## SrBiO4B (P21/c, No. 14)
r2SCAN results
elastic constant (C44): 33.0 GPa
elastic constant (C55): 43.9 GPa
elastic constant (C66): 37.7 GPa
elastic constant (C15): 3.6 GPa
elastic constant (C25): -4.4 GPa
elastic constant (C35): 4.5 GPa

## ZnSr2F6 (P21/c, No. 14)
r2SCAN results
elastic constant (C44): 31.3 GPa
elastic constant (C55): 23.5 GPa
elastic constant (C66): 32.8 GPa
elastic constant (C15): 0.5 GPa
elastic constant (C25): -1.7 GPa
elastic constant (C35): 8.0 GPa